crystal & space group & theory & result \\
\hline
Ba₂SnTeSe₅ & Cmc2₁, orthorhombic & r²SCAN+rVV10 & electron occupation of the 5p subshell per barium atom 6.0; occupied Ba 5p band center relative to the Fermi level -13.33 eV; electron occupation of the 5s subshell per tin atom 1.4; occupied Sn 5s band center relative to the Fermi level -7.61 eV; electron occupation of the 5p subshell per tin atom 2.1; electron occupation of the 5s subshell per tellurium atom 1.9 \\
Ni₂Rh₉Cu & P4/mmm, tetragonal & r2SCAN & electron occupation of the 3d subshell per nickel atom 8.7; occupied Ni 3d band center relative to the Fermi level -2.37 eV; electron occupation of the 4d subshell per rhodium atom 8.2; occupied Rh 4d band center relative to the Fermi level -2.99 eV; electron occupation of the 3d subshell per copper atom 9.7; occupied Cu 3d band center relative to the Fermi level -2.88 eV \\
Sc₃NiAl₅ & P6̄2m, hexagonal & r2SCAN & electron occupation of the 3d subshell per scandium atom 1.9; occupied Sc 3d band center relative to the Fermi level -1.71 eV; electron occupation of the 3d subshell per nickel atom 8.9; occupied Ni 3d band center relative to the Fermi level -2.18 eV; electron occupation of the 3p subshell per aluminum atom 2.5; occupied Al 3p band center relative to the Fermi level -2.93 eV \\
Co3SnO8 & P63mc & r²SCAN+U & electron occupation of the 3d subshell per cobalt atom 6.9; occupied Co 3d band centre relative to the VBM -3.27 eV; electron occupation of the 5s subshell per tin atom 0.6; occupied Sn 5s band centre relative to the VBM -6.63 eV; electron occupation of the 5p subshell per tin atom 0.8; occupied Sn 5p band centre relative to the VBM -4.45 eV \\
PbLaO2(NO3) & Cm & r²SCAN+rVV10 & electron occupation of the 4f subshell per lanthanum atom 0.2; occupied La 4f band centre relative to the VBM -1.42 eV; electron occupation of the 2p subshell per nitrogen atom 1.8; occupied N 2p band centre relative to the VBM -9.09 eV; electron occupation of the 2p subshell per oxygen atom 4.6; occupied O 2p band centre relative to the VBM -2.94 eV \\
Ti5O8 & P1 & r²SCAN+U & electron occupation of the 3d subshell per titanium atom 2.1; occupied Ti 3d band centre relative to the VBM -4.09 eV; electron occupation of the 2p subshell per oxygen atom 5.0; occupied O 2p band centre relative to the VBM -5.28 eV \\
Sc₃Fe₄Ge₄ & Immm, orthorhombic & r2SCAN & electron occupation of the 4p subshell per germanium atom 3.4; occupied Ge 4p band center relative to the Fermi level -3.29 eV \\
CaIr₂GaSi & P4/nmm, tetragonal & r2SCAN & electron occupation of the 5d subshell per iridium atom 8.3; occupied Ir 5d band center relative to the Fermi level -3.14 eV; electron occupation of the 4s subshell per gallium atom 1.2; occupied Ga 4s band center relative to the Fermi level -7.08 eV; electron occupation of the 4p subshell per gallium atom 2.2; occupied Ga 4p band center relative to the Fermi level -3.95 eV \\
CuInTiS₃ & Cmcm, orthorhombic & r2SCAN & electron occupation of the 3d subshell per copper atom 9.6; occupied Cu 3d band center relative to the Fermi level -3.09 eV; electron occupation of the 5s subshell per indium atom 1.7; occupied In 5s band center relative to the Fermi level -3.50 eV; electron occupation of the 5p subshell per indium atom 1.0; electron occupation of the 3d subshell per titanium atom 2.7 \\
Np2BrF6 & C2/m & r²SCAN+U & electron occupation of the 6d subshell per neptunium atom 1.1; occupied Np 6d band centre relative to the VBM -5.58 eV; electron occupation of the 5f subshell per neptunium atom 3.9; occupied Np 5f band centre relative to the VBM -1.06 eV; electron occupation of the 4p subshell per bromine atom 5.2; occupied Br 4p band centre relative to the VBM -2.08 eV \\
RbLiTiO₃ & Cmcm, orthorhombic & r2SCAN & electron occupation of the 4p subshell per rubidium atom 5.9; occupied Rb 4p band centre relative to the VBM -8.83 eV; electron occupation of the 3d subshell per titanium atom 2.1; occupied Ti 3d band centre relative to the VBM -2.34 eV; electron occupation of the 2p subshell per oxygen atom 5.0; occupied O 2p band centre relative to the VBM -1.60 eV \\
PdBiAs2 & C2/m & r2SCAN & electron occupation of the 4d subshell per palladium atom 9.2; occupied Pd 4d band center relative to the Fermi level -3.34 eV; electron occupation of the 6s subshell per bismuth atom 1.9; occupied Bi 6s band center relative to the Fermi level -10.99 eV; electron occupation of the 6p subshell per bismuth atom 2.9; occupied Bi 6p band center relative to the Fermi level -3.35 eV \\
K₂NaBP₂ & C2/m, monoclinic & r²SCAN+rVV10 & electron occupation of the 3p subshell per potassium atom 6.0; occupied K 3p band centre relative to the VBM -14.23 eV; electron occupation of the 2p subshell per boron atom 2.5; electron occupation of the 3p subshell per phosphorus atom 4.2; occupied P 3p band centre relative to the VBM -1.83 eV \\
FrKHfO₃ & Cmcm, orthorhombic & r2SCAN & electron occupation of the 3p subshell per potassium atom 6.0; occupied K 3p band centre relative to the VBM -11.93 eV; electron occupation of the 5d subshell per hafnium atom 1.9; occupied Hf 5d band centre relative to the VBM -2.17 eV; electron occupation of the 2p subshell per oxygen atom 5.1; occupied O 2p band centre relative to the VBM -1.35 eV \\
Li₂BiInSe₄ & P2/m, monoclinic & r2SCAN & electron occupation of the 4p subshell per selenium atom 4.8; occupied Se 4p band centre relative to the VBM -2.15 eV \\
C₂₄H₂₀BNa & I4̄2m, tetragonal & r²SCAN+rVV10 & electron occupation of the 2p subshell per boron atom 2.3; occupied B 2p band centre relative to the VBM -3.46 eV; electron occupation of the 2p subshell per carbon atom 3.2; occupied C 2p band centre relative to the VBM -4.59 eV; electron occupation of the 1s subshell per hydrogen atom 0.7; occupied H 1s band centre relative to the VBM -5.42 eV \\
ordered Hf₀.₅Zr₀.₅Rh₃ & P4/mmm, tetragonal & r2SCAN & electron occupation of the 5d subshell per hafnium atom 2.9; occupied Hf 5d band center relative to the Fermi level -2.96 eV; electron occupation of the 4d subshell per zirconium atom 2.9; occupied Zr 4d band center relative to the Fermi level -2.84 eV; electron occupation of the 4d subshell per rhodium atom 8.2; occupied Rh 4d band center relative to the Fermi level -2.62 eV \\
Na₃V₃O₈ & C2/m, monoclinic & r²SCAN+U & electron occupation of the 3d subshell per vanadium atom 3.0; occupied V 3d band centre relative to the VBM -4.02 eV; electron occupation of the 2p subshell per oxygen atom 4.9; occupied O 2p band centre relative to the VBM -3.71 eV \\
Ba2AuIn3 & Cm & r2SCAN & electron occupation of the 5p subshell per indium atom 2.5; occupied In 5p band center relative to the Fermi level -2.09 eV \\
CdBiSb & P1 & r²SCAN+rVV10 & electron occupation of the 5s subshell per antimony atom 1.8; occupied Sb 5s band center relative to the Fermi level -9.23 eV; electron occupation of the 5p subshell per antimony atom 3.5; occupied Sb 5p band center relative to the Fermi level -2.89 eV \\
MgHf₂Rh₃ & P4/mmm, tetragonal & r2SCAN & electron occupation of the 5d subshell per hafnium atom 2.9; occupied Hf 5d band center relative to the Fermi level -3.47 eV; electron occupation of the 4d subshell per rhodium atom 8.4; occupied Rh 4d band center relative to the Fermi level -3.24 eV \\
Ru₃Ir₅ & I4̄m2, tetragonal & r2SCAN & electron occupation of the 4d subshell per ruthenium atom 7.2; occupied Ru 4d band center relative to the Fermi level -3.28 eV; electron occupation of the 5d subshell per iridium atom 7.8; occupied Ir 5d band center relative to the Fermi level -3.93 eV \\
Ca₃AgAu₆Ge₄ & Imm2, orthorhombic & r2SCAN & electron occupation of the 4p subshell per germanium atom 3.3; occupied Ge 4p band center relative to the Fermi level -3.40 eV \\
KZr2(PO4)3 & R-3c & r2SCAN & electron occupation of the 2p subshell per oxygen atom 5.0; occupied O 2p band centre relative to the VBM -2.70 eV \\
Li2AgNiCl6 & P1 & r²SCAN+U & electron occupation of the 4d subshell per silver atom 9.5; occupied Ag 4d band centre relative to the VBM -2.98 eV; electron occupation of the 3d subshell per nickel atom 8.3; occupied Ni 3d band centre relative to the VBM -3.33 eV; electron occupation of the 3p subshell per chlorine atom 5.6; occupied Cl 3p band centre relative to the VBM -2.05 eV \\
CuSnAsS4 & Imma & r2SCAN & electron occupation of the 3d subshell per copper atom 9.7; occupied Cu 3d band centre relative to the VBM -1.99 eV; electron occupation of the 5s subshell per tin atom 1.2; occupied Sn 5s band centre relative to the VBM -8.60 eV; electron occupation of the 5p subshell per tin atom 2.0; electron occupation of the 4s subshell per arsenic atom 2.0 \\
Pd₂CuGe & Cmcm, orthorhombic & r2SCAN & electron occupation of the 4d subshell per palladium atom 9.3; occupied Pd 4d band center relative to the Fermi level -3.60 eV; electron occupation of the 3d subshell per copper atom 9.8; occupied Cu 3d band center relative to the Fermi level -2.79 eV; electron occupation of the 4s subshell per germanium atom 1.5; occupied Ge 4s band center relative to the Fermi level -9.46 eV \\
FePd2Ag & P4/mmm & r2SCAN & electron occupation of the 3d subshell per iron atom 6.4; occupied Fe 3d band center relative to the Fermi level -3.86 eV; electron occupation of the 4d subshell per palladium atom 9.4; occupied Pd 4d band center relative to the Fermi level -3.02 eV; electron occupation of the 4d subshell per silver atom 9.9; occupied Ag 4d band center relative to the Fermi level -4.38 eV \\
CaPdCuGe2 & I-4m2 & r2SCAN & electron occupation of the 4d subshell per palladium atom 9.3; occupied Pd 4d band center relative to the Fermi level -3.60 eV; electron occupation of the 3d subshell per copper atom 9.7; occupied Cu 3d band center relative to the Fermi level -3.26 eV; electron occupation of the 4s subshell per germanium atom 1.5; occupied Ge 4s band center relative to the Fermi level -8.91 eV \\
YMgNi₄Sn₂ & R3̄m, rhombohedral & r2SCAN & electron occupation of the 4d subshell per yttrium atom 2.2; occupied Y 4d band center relative to the Fermi level -2.40 eV; electron occupation of the 3d subshell per nickel atom 9.0; occupied Ni 3d band center relative to the Fermi level -1.78 eV; electron occupation of the 5s subshell per tin atom 1.4; occupied Sn 5s band center relative to the Fermi level -8.43 eV \\
SrCuScSe₃ & P2₁/m, monoclinic & r2SCAN & electron occupation of the 3d subshell per copper atom 9.8; occupied Cu 3d band centre relative to the VBM -2.21 eV; electron occupation of the 3d subshell per scandium atom 1.6; electron occupation of the 4p subshell per selenium atom 5.0; occupied Se 4p band centre relative to the VBM -3.16 eV \\
LaMgPtAl & Cmc2₁, orthorhombic & r2SCAN & electron occupation of the 3p subshell per aluminum atom 2.5; occupied Al 3p band center relative to the Fermi level -2.46 eV \\